## C9H17NO2 (P-1)
r2SCAN+rVV10 results
energy above hull: 78 meV/atom
cohesive energy: 4.43 eV/atom
density: 1.37 g/cm³

## Sr2BeUS5 (Cmc21)
r2SCAN results
energy above hull: 57 meV/atom
cohesive energy: 5.01 eV/atom
density: 4.57 g/cm³
formation energy with spin-orbit coupling: -1.939 eV/atom

## Tl₂MgPu₃O₁₂ (C2/m)
r2SCAN results
energy above hull: 103 meV/atom
cohesive energy: 5.00 eV/atom
density: 7.30 g/cm³
formation energy with spin-orbit coupling: -2.308 eV/atom

## SrBi₂S₄ (Pnma)
r2SCAN+rVV10 results
energy above hull: 1 meV/atom
cohesive energy: 3.81 eV/atom
density: 5.86 g/cm³
formation energy with spin-orbit coupling: -0.948 eV/atom

## C₂H₈N₂ (P2₁/c)
r2SCAN+rVV10 results
energy above hull: 86 meV/atom
cohesive energy: 3.85 eV/atom
density: 1.21 g/cm³

## CsNa2MnO4 (I-42m)
r2SCAN+U results
energy above hull: 30 meV/atom
density: 3.75 g/cm³

## Rb₂PdS₂ (Immm)
r2SCAN+rVV10 results
energy above hull: 0.0 meV/atom
cohesive energy: 3.52 eV/atom
density: 4.39 g/cm³

## Hg₃SnS₂F₆ (P-3m1)
r2SCAN results
energy above hull: 0.0 meV/atom
cohesive energy: 3.09 eV/atom
density: 6.69 g/cm³
formation energy with spin-orbit coupling: -1.763 eV/atom

## KPH₂S₂ (C2/c)
r2SCAN results
energy above hull: 0.0 meV/atom
cohesive energy: 3.09 eV/atom
density: 1.70 g/cm³

## Cd₄Al₆PoO₁₂ (I-43m)
r2SCAN results
energy above hull: 0.0 meV/atom
cohesive energy: 5.23 eV/atom
density: 4.59 g/cm³
formation energy with spin-orbit coupling: -2.519 eV/atom

## manganese(IV) chloride (P2/c)
r2SCAN+U+rVV10 results
energy above hull: 67 meV/atom
density: 2.86 g/cm³

## NaTlMg₂F₆ (P4/mmm)
r2SCAN results
energy above hull: 27 meV/atom
cohesive energy: 4.45 eV/atom
density: 5.12 g/cm³
formation energy with spin-orbit coupling: -3.244 eV/atom

## K₃Er₃SnS₈ (R-3m)
r2SCAN+rVV10 results
remark: 4f levels left out
energy above hull: 22 meV/atom
density: 4.22 g/cm³
formation energy with spin-orbit coupling: -1.843 eV/atom

## Li₂HfI₆ (R-3)
r2SCAN+rVV10 results
energy above hull: 0.0 meV/atom
cohesive energy: 3.27 eV/atom
density: 5.20 g/cm³
formation energy with spin-orbit coupling: -1.187 eV/atom

## Sr₃SbBr₃ (Pm-3m)
r2SCAN+rVV10 results
energy above hull: 17 meV/atom
cohesive energy: 3.89 eV/atom
density: 3.98 g/cm³
formation energy with spin-orbit coupling: -2.017 eV/atom

## Ag₂Cu(SeO₃)₂ (C2/m)
r2SCAN+U+rVV10 results
energy above hull: 63 meV/atom
density: 5.48 g/cm³